Simulation summary

crystal; space group; theory; result
Y2CoOs3; R-3m; r2SCAN; "distance to the convex hull 13 meV/atom; atomisation energy per atom 6.50 eV atom⁻¹; total DOS at the Fermi energy 0.68 per eV per atom; unenhanced Sommerfeld coefficient γ 9.66 mJ/(mol K²); density 12.89 g cm⁻³; heat of formation with spin-orbit effects included -0.297 eV atom⁻¹"
FeRh3; P6_3/mmc; r2SCAN; "distance to the convex hull 20 meV/atom; total DOS at the Fermi energy 0.70 per eV per atom; unenhanced Sommerfeld coefficient γ 6.60 mJ/(mol K²); density 11.25 g cm⁻³"
SrPdPtSn; R3m; r2SCAN; "distance to the convex hull 42 meV/atom; atomisation energy per atom 4.49 eV atom⁻¹; total DOS at the Fermi energy 0.46 per eV per atom; unenhanced Sommerfeld coefficient γ 4.28 mJ/(mol K²); density 8.78 g cm⁻³; heat of formation with spin-orbit effects included -0.760 eV atom⁻¹"
NbAuZnAl; Pmmm; r2SCAN; "distance to the convex hull 58 meV/atom; atomisation energy per atom 4.05 eV atom⁻¹; total DOS at the Fermi energy 0.47 per eV per atom; unenhanced Sommerfeld coefficient γ 4.44 mJ/(mol K²); density 9.94 g cm⁻³; heat of formation with spin-orbit effects included -0.335 eV atom⁻¹"
BaVTe3; Cmc2_1; r2SCAN+rVV10; "distance to the convex hull 125 meV/atom; atomisation energy per atom 3.98 eV atom⁻¹; total DOS at the Fermi energy 0.30 per eV per atom; unenhanced Sommerfeld coefficient γ 3.60 mJ/(mol K²); density 6.14 g cm⁻³; heat of formation with spin-orbit effects included -1.050 eV atom⁻¹"
MoCo2Ru; Pmm2; r2SCAN; "distance to the convex hull 138 meV/atom; atomisation energy per atom 5.22 eV atom⁻¹; total DOS at the Fermi energy 0.77 per eV per atom; unenhanced Sommerfeld coefficient γ 7.28 mJ/(mol K²); density 10.43 g cm⁻³"
CrPd5Au2; I4/mmm; r2SCAN; "distance to the convex hull 11 meV/atom; atomisation energy per atom 3.98 eV atom⁻¹; total DOS at the Fermi energy 0.86 per eV per atom; unenhanced Sommerfeld coefficient γ 16.24 mJ/(mol K²); density 13.08 g cm⁻³; heat of formation with spin-orbit effects included -0.133 eV atom⁻¹"
FeRh9Ir2; P4/mmm; r2SCAN; "distance to the convex hull 24 meV/atom; atomisation energy per atom 5.69 eV atom⁻¹; total DOS at the Fermi energy 1.00 per eV per atom; unenhanced Sommerfeld coefficient γ 28.3 mJ/(mol K²); density 13.79 g cm⁻³; heat of formation with spin-orbit effects included -0.044 eV atom⁻¹"
Sc2PtGa; P21/m; r2SCAN; "distance to the convex hull 0.0 meV/atom; atomisation energy per atom 5.18 eV atom⁻¹; total DOS at the Fermi energy 0.42 per eV per atom; unenhanced Sommerfeld coefficient γ 4.00 mJ/(mol K²); density 7.85 g cm⁻³; heat of formation with spin-orbit effects included -1.032 eV atom⁻¹"
HfTa2Ru; Immm; r2SCAN; "distance to the convex hull 74 meV/atom; atomisation energy per atom 7.51 eV atom⁻¹; total DOS at the Fermi energy 0.45 per eV per atom; unenhanced Sommerfeld coefficient γ 4.24 mJ/(mol K²); density 15.21 g cm⁻³; heat of formation with spin-orbit effects included -0.368 eV atom⁻¹"
K3Ac2CdO6; C2/m; r2SCAN; "distance to the convex hull 86 meV/atom; atomisation energy per atom 4.48 eV atom⁻¹; total DOS at the Fermi energy 0.37 per eV per atom; unenhanced Sommerfeld coefficient γ 10.6 mJ/(mol K²); density 5.85 g cm⁻³; heat of formation with spin-orbit effects included -2.181 eV atom⁻¹"
ScHf3Zr3; P6_3/m; r2SCAN; "distance to the convex hull 12 meV/atom; atomisation energy per atom 5.75 eV atom⁻¹; total DOS at the Fermi energy 0.62 per eV per atom; unenhanced Sommerfeld coefficient γ 10.29 mJ/(mol K²); density 8.79 g cm⁻³; heat of formation with spin-orbit effects included -0.011 eV atom⁻¹"
PdPt2Te2; P-1; r2SCAN; "distance to the convex hull 118 meV/atom; atomisation energy per atom 4.22 eV atom⁻¹; total DOS at the Fermi energy 0.39 per eV per atom; unenhanced Sommerfeld coefficient γ 4.55 mJ/(mol K²); density 12.39 g cm⁻³; heat of formation with spin-orbit effects included -0.177 eV atom⁻¹"
La2NiIn8; P4/mmm; r2SCAN; "distance to the convex hull 8 meV/atom; atomisation energy per atom 3.36 eV atom⁻¹; total DOS at the Fermi energy 0.43 per eV per atom; unenhanced Sommerfeld coefficient γ 11.1 mJ/(mol K²); density 7.61 g cm⁻³"
TaWB2; Pmc2_1; r2SCAN; "distance to the convex hull 8 meV/atom; atomisation energy per atom 7.71 eV atom⁻¹; total DOS at the Fermi energy 0.36 per eV per atom; unenhanced Sommerfeld coefficient γ 3.40 mJ/(mol K²); density 14.89 g cm⁻³; heat of formation with spin-orbit effects included -0.628 eV atom⁻¹"
Co2Ir; C2/m; r2SCAN; "distance to the convex hull 51 meV/atom; atomisation energy per atom 5.47 eV atom⁻¹; total DOS at the Fermi energy 0.83 per eV per atom; unenhanced Sommerfeld coefficient γ 5.82 mJ/(mol K²); density 13.91 g cm⁻³; heat of formation with spin-orbit effects included 0.049 eV atom⁻¹"
Sc2CoAgSn2; P3m1; r2SCAN; "distance to the convex hull 39 meV/atom; atomisation energy per atom 4.14 eV atom⁻¹; total DOS at the Fermi energy 0.49 per eV per atom; unenhanced Sommerfeld coefficient γ 6.96 mJ/(mol K²); density 6.82 g cm⁻³; heat of formation with spin-orbit effects included -0.450 eV atom⁻¹"
TaPtGe; Pnma; r2SCAN; "distance to the convex hull 93 meV/atom; atomisation energy per atom 6.28 eV atom⁻¹; total DOS at the Fermi energy 0.45 per eV per atom; unenhanced Sommerfeld coefficient γ 3.21 mJ/(mol K²); density 15.55 g cm⁻³; heat of formation with spin-orbit effects included -0.425 eV atom⁻¹"
CaCoGe2; Cmcm; r2SCAN; "distance to the convex hull 73 meV/atom; atomisation energy per atom 4.03 eV atom⁻¹; total DOS at the Fermi energy 0.49 per eV per atom; unenhanced Sommerfeld coefficient γ 4.60 mJ/(mol K²); density 5.78 g cm⁻³"
Y2Ir4AlGe3; P-4m2; r2SCAN; "distance to the convex hull 64 meV/atom; atomisation energy per atom 6.09 eV atom⁻¹; total DOS at the Fermi energy 0.60 per eV per atom; unenhanced Sommerfeld coefficient γ 14.2 mJ/(mol K²); density 11.19 g cm⁻³; heat of formation with spin-orbit effects included -0.883 eV atom⁻¹"
Cu6InGe; Pmm2; r2SCAN; "distance to the convex hull 30 meV/atom; atomisation energy per atom 3.69 eV atom⁻¹; total DOS at the Fermi energy 0.29 per eV per atom; unenhanced Sommerfeld coefficient γ 5.44 mJ/(mol K²); density 9.01 g cm⁻³"
SrCa2Mg2Ga2; R-3m; r2SCAN; "distance to the convex hull 46 meV/atom; atomisation energy per atom 2.46 eV atom⁻¹; total DOS at the Fermi energy 0.32 per eV per atom; unenhanced Sommerfeld coefficient γ 5.25 mJ/(mol K²); density 2.97 g cm⁻³"
Zr2Rh3Cu4; C2/m; r2SCAN; "distance to the convex hull 94 meV/atom; atomisation energy per atom 5.21 eV atom⁻¹; total DOS at the Fermi energy 0.56 per eV per atom; unenhanced Sommerfeld coefficient γ 11.88 mJ/(mol K²); density 9.54 g cm⁻³"
CuGaAl2; Cmcm; r2SCAN; "distance to the convex hull 133 meV/atom; atomisation energy per atom 3.50 eV atom⁻¹; total DOS at the Fermi energy 0.34 per eV per atom; unenhanced Sommerfeld coefficient γ 3.24 mJ/(mol K²); density 4.99 g cm⁻³"
Ca2ScPt7Si3; I-4m2; r2SCAN; "distance to the convex hull 0.0 meV/atom; atomisation energy per atom 5.88 eV atom⁻¹; total DOS at the Fermi energy 0.24 per eV per atom; unenhanced Sommerfeld coefficient γ 7.4 mJ/(mol K²); density 11.54 g cm⁻³; heat of formation with spin-orbit effects included -1.087 eV atom⁻¹"
Ba2Pd6CuGe; C2/m; r2SCAN; "distance to the convex hull 61 meV/atom; atomisation energy per atom 4.15 eV atom⁻¹; total DOS at the Fermi energy 0.33 per eV per atom; unenhanced Sommerfeld coefficient γ 7.7 mJ/(mol K²); density 8.16 g cm⁻³"
YRuRh2Ga4; R-3m; r2SCAN; "distance to the convex hull 55 meV/atom; atomisation energy per atom 4.76 eV atom⁻¹; total DOS at the Fermi energy 0.32 per eV per atom; unenhanced Sommerfeld coefficient γ 6.00 mJ/(mol K²); density 8.62 g cm⁻³"
Sc2RuRh; P4/mmm; r2SCAN; "distance to the convex hull 0.0 meV/atom; atomisation energy per atom 5.80 eV atom⁻¹; total DOS at the Fermi energy 0.49 per eV per atom; unenhanced Sommerfeld coefficient γ 4.60 mJ/(mol K²); density 7.45 g cm⁻³"
La2ZrIr4Ga3; P-4m2; r2SCAN; "distance to the convex hull 9 meV/atom; atomisation energy per atom 5.91 eV atom⁻¹; total DOS at the Fermi energy 0.52 per eV per atom; unenhanced Sommerfeld coefficient γ 12.2 mJ/(mol K²); density 11.33 g cm⁻³; heat of formation with spin-orbit effects included -0.841 eV atom⁻¹"
Ba2Ag4GeSb3; P-4m2; r2SCAN+rVV10; "distance to the convex hull 47 meV/atom; atomisation energy per atom 3.48 eV atom⁻¹; total DOS at the Fermi energy 0.34 per eV per atom; unenhanced Sommerfeld coefficient γ 8.0 mJ/(mol K²); density 7.36 g cm⁻³; heat of formation with spin-orbit effects included -0.524 eV atom⁻¹"
La3SnSb2; Immm; r2SCAN+rVV10; "distance to the convex hull 95 meV/atom; atomisation energy per atom 4.86 eV atom⁻¹; total DOS at the Fermi energy 0.57 per eV per atom; unenhanced Sommerfeld coefficient γ 7.98 mJ/(mol K²); density 6.18 g cm⁻³; heat of formation with spin-orbit effects included -1.241 eV atom⁻¹"
Ti6IrGe2; P-62m; r2SCAN; "distance to the convex hull 67 meV/atom; atomisation energy per atom 5.42 eV atom⁻¹; total DOS at the Fermi energy 0.57 per eV per atom; unenhanced Sommerfeld coefficient γ 12.06 mJ/(mol K²); density 7.03 g cm⁻³; heat of formation with spin-orbit effects included -0.648 eV atom⁻¹"